First-principles data

Crystal; Space group; Theory; net magnetic moment μ [μ_B/atom]
NbVO5; Cc; r2SCAN+U; 0.00
BaPbBi4Nb4O18; Amm2; HSE; 0.00
Cs2KMnAs2; Ibam; r2SCAN+rVV10; 0.67
Ag3PSe4; Pmn2_1; HSE; 0.00